r2SCAN+U predicts that KMnSn3O8 in Cm has a CBM effective mass of 0.96 m_e.